According to HSE06 with spin–orbit coupling, holes in GaNbO₄ [No. 30] has a (PF/τ)_max (300 K) of 15 ×10¹⁰ W/(m K² s), a (PF/τ)_max (600 K) of 27 ×10¹⁰ W/(m K² s) and a (PF/τ)_max (900 K) of 37 ×10¹⁰ W/(m K² s).
At the HSE06 with spin–orbit coupling level, electrons in La2CrO6 [C2/c] (remark: The electrons are so heavy that they may hop rather than move in bands, which the calculation assumes) shows a (PF/τ)_max (300 K) of 9.9 ×10¹⁰ W/(m K² s) and a (PF/τ)_max (600 K) of 14 ×10¹⁰ W/(m K² s).
According to r2SCAN with spin–orbit coupling, holes in In3SbS6 [P21/m] has a (PF/τ)_max (300 K) of 7.6 ×10¹⁰ W/(m K² s), a (PF/τ)_max (600 K) of 15 ×10¹⁰ W/(m K² s) and a (PF/τ)_max (900 K) of 20 ×10¹⁰ W/(m K² s).
At the HSE06 with spin–orbit coupling level, holes in I-Cu₂WSe₄ shows a (PF/τ)_max (300 K) of 11 ×10¹⁰ W/(m K² s), a (PF/τ)_max (600 K) of 32 ×10¹⁰ W/(m K² s) and a (PF/τ)_max (900 K) of 51 ×10¹⁰ W/(m K² s).
According to HSE06 with spin–orbit coupling, n-type carriers in CdCl2-type CdBr₂ [No. 166] has a (PF/τ)_max (300 K) of 2.2 ×10¹⁰ W/(m K² s), a (PF/τ)_max (600 K) of 5.9 ×10¹⁰ W/(m K² s) and a (PF/τ)_max (900 K) of 14 ×10¹⁰ W/(m K² s).
At the HSE06 with spin–orbit coupling level, n-type carriers in SiAsTe₃ [No. 148] shows a (PF/τ)_max (300 K) of 12 ×10¹⁰ W/(m K² s), a (PF/τ)_max (600 K) of 32 ×10¹⁰ W/(m K² s) and a (PF/τ)_max (900 K) of 47 ×10¹⁰ W/(m K² s).
According to HSE06 with spin–orbit coupling, n-type carriers in YMoN₃ [No. 40] has a (PF/τ)_max (300 K) of 7.4 ×10¹⁰ W/(m K² s), a (PF/τ)_max (600 K) of 14 ×10¹⁰ W/(m K² s) and a (PF/τ)_max (900 K) of 21 ×10¹⁰ W/(m K² s).
According to HSE06 with spin–orbit coupling, holes in Ge₃TeSe₂ [No. 156] has a (PF/τ)_max (300 K) of 15 ×10¹⁰ W/(m K² s), a (PF/τ)_max (600 K) of 43 ×10¹⁰ W/(m K² s) and a (PF/τ)_max (900 K) of 74 ×10¹⁰ W/(m K² s).